{"compound": "thallium(I) metavanadate", "space_group": "#62", "method": "r2SCAN", "flatness of the minimum-surface-energy crystal shape": 1.44, "fractional area of the dominant set of symmetry-equivalent faces on the Wulff polyhedron [%]": 63}